Calculated properties

When CaMg7Zn5 in Imm2 is calculated with r2SCAN (remark: metallic, and in good metals electrons carry most of the heat), the Pugh's ratio B/G is 1.48, the longitudinal speed of sound is 5.24 km s⁻¹, the S-wave velocity V_S is 3.12 km s⁻¹, the average sound speed v_avg is 3.45 km s⁻¹, the Debye temperature θ_D is 383 K and the glass limit of κ_lat is 0.89 W/mK. We ran r2SCAN on Ca4N2HBr in #166 and found that its Pugh's ratio B/G is 1.42, its longitudinal speed of sound is 6.01 km s⁻¹, its S-wave velocity V_S is 3.62 km s⁻¹, its average sound speed v_avg is 4.00 km s⁻¹, its Debye temperature θ_D is 454 K and its glass limit of κ_lat is 1.1 W/mK. When NbMnNi4 in #12 is calculated with r2SCAN (remark: metallic, and in good metals electrons carry most of the heat), the Pugh's ratio B/G is 2.57, the longitudinal speed of sound is 5.77 km s⁻¹, the S-wave velocity V_S is 2.92 km s⁻¹, the average sound speed v_avg is 3.27 km s⁻¹, the Debye temperature θ_D is 424 K and the glass limit of κ_lat is 1.2 W/mK. When SrMg3Sn2 in C2/m is calculated with r2SCAN (remark: metallic, and in good metals electrons carry most of the heat), the Pugh's ratio B/G is 1.80, the longitudinal speed of sound is 4.13 km s⁻¹, the S-wave velocity V_S is 2.33 km s⁻¹, the average sound speed v_avg is 2.60 km s⁻¹, the Debye temperature θ_D is 256 K and the glass limit of κ_lat is 0.54 W/mK.